Calculated properties

Calculations on Heusler Ru₂FeSn with SevenNet-l3i5 (machine-learned potential) yield a unit cell volume (16 atoms) of 236.1 Å³ and a volume per atom of 14.76 Å³.
With PBE0, we obtain for ThB2O5 (P321) a unit cell volume of 71.84 Å³ and a number of atoms in the cell of 8.